Calculated properties

| formula | space group | theory | result |
|---|---|---|---|
| VSe2 | P-6m2 | HSE06 hybrid DFT | computed band gap 0.63 eV |
| LaY3Te4 (lanthanum yttrium telluride) | Cmmm, No. 65 | r²SCAN+rVV10 | bulk modulus 66 GPa |